Simulation summary

1. Li2TlGaSe4 (I-4): r²SCAN+rVV10 formation energy -0.9 eV/atom
2. K2SnI6 (I4/m, No. 87): r²SCAN+rVV10 shear modulus 6 GPa, Young's modulus 15 GPa
3. Ba2Cu2ThS5(001) surface (C2/m, No. 12), terminated by S over Th, from the bulk band edges: HSE06 surface electron affinity 3.2 eV
4. NaBaCrF6 (P312, No. 149): HSE06 calculated band gap 6.0 eV
5. Ba2Rh4InSb3 (P-4m2): r2SCAN field gradient Vzz (Ba) -2.24 ×10²¹ V/m², field gradient's asymmetry (Ba) 0.66, quadrupole coupling size (Ba) 12.8 MHz, highest NQR line (Ba) 6.85 MHz, field gradient Vzz (In) 2.03 ×10²¹ V/m², field gradient's asymmetry (In) 0.00
6. PbGa2O5 (Cmcm, No. 63): r²SCAN shifted to the HSE06 gap refractive index at 589 nm (along a) 2.07, refractive index at 589 nm (along b) 2.14, refractive index at 589 nm (along c) 2.30
7. SrTiO3 (P4mm, No. 99), electrons in the conduction band: r²SCAN with spin–orbit coupling Seebeck coefficient at 300 K (doping 1e+18 per cm³) -522 μV/K, Seebeck coefficient at 300 K (doping 1e+19 per cm³) -327 μV/K, Seebeck coefficient at 300 K (doping 1e+20 per cm³) -161 μV/K, Seebeck coefficient at 300 K (doping 1e+21 per cm³) -79 μV/K
8. Mg6S2SeTe3 (P3m1): PBEsol formation energy -1.0 eV/atom
9. Rh3Zn2Sn (P-3m1, No. 164): r2SCAN phonon-limited resistivity at 300 K 5 μΩ cm
10. γ-GeTe(101) surface (Pnma, No. 62): r²SCAN+rVV10 surface energy 0.4 J/m2
11. Ag6HgF12 (R-3): r2SCAN calculated band gap with spin-orbit coupling 0.00 eV
12. NaCd(BF4)F2 (C2, No. 5): r2SCAN mean Bader charge (Na) 0.92 e, mean Bader charge (Cd) 1.53 e, mean Bader charge (B) 2.52 e, mean Bader charge (F) -0.83 e
13. PTeO5 (Pnma, No. 62): r2SCAN states at Fermi level with spin-orbit coupling 0.09 per eV per atom
14. V2Rh5Pt5 (C2/m, No. 12): r2SCAN resistivity times mean free path along worst axis 16.5 ×10⁻¹⁶ Ω m²
15. TiNb5 (Cmmm): r2SCAN states at the Fermi level 1.47 per eV per atom
16. Na4Sc3AlO8 (R-3m, No. 166): r2SCAN nearest neighbours (Al–O) 2.00 Å, nearest neighbours (Sc–O) 2.10 Å, nearest neighbours (Na–O) 2.37 Å